Computed values

rhombohedral LiYSc4S8 (space group R3m, rhombohedral) / r²SCAN shifted to the HSE06 gap / direct optical absorption onset E_onset at 1 μm⁻¹ 3.30 eV / calculated E_onset − E_g 0.49 eV / direct optical absorption onset E_onset at 10 μm⁻¹ 3.51 eV / α at 589 nm (direct transitions only) 0.00 per μm / ideal solar cell efficiency η (thickness L = 0.5 μm, direct absorption) 2.7 %
triclinic CuGaICl3 (space group P1, triclinic) / r²SCAN+rVV10 shifted to the HSE06 gap / direct optical absorption onset E_onset at 1 μm⁻¹ 3.77 eV / calculated E_onset − E_g 0.13 eV / direct optical absorption onset E_onset at 10 μm⁻¹ 4.18 eV / α at 589 nm (direct transitions only) 0.00 per μm / ideal solar cell efficiency η (thickness L = 0.5 μm, direct absorption) 0.4 %